First-principles data

According to r2SCAN, LuO4Ru (space group P21/c, #14) has an electron effective mass m* of 1.10 m_0. At the r2SCAN level, VCr3S6 (space group R-3) (remark: not the ground state) shows an electron effective mass m* of 1.79 m_0.